Simulation summary

r2SCAN meta-GGA gives Y6ZnGeN8 in P-42m, #111 a density of 4.939 g/cm³, a mean distance to the nearest neighbour of 2.117 Å, a lattice constant a of 5.106 Å, a lattice constant c of 10.10 Å and a mean distance from the Y site to its 4 nearest neighbours of 2.260 Å. r2SCAN+rVV10 predicts that BaCaNi3 in P3m1, #156 has an energy of formation of -0.02 eV/atom. HSE06 hybrid DFT predicts that Ca2Pt3O8 in R-3m, #166 has a calculated band gap of 2.91 eV. r2SCAN+U+rVV10 gives Sr2VCl6 in P21/c a hole mass (at 10° from c) of 6.7 m_e, a hole mass (along b) of 9.0 m_e and a hole mass (at 10° from the normal to the bc plane) of 28 m_e.